Calculated properties

DFT-PBEsol gives Hf$_3$TiCrN$_4$ [Cm] a mean atomic volume of 11.3 Å3/atom.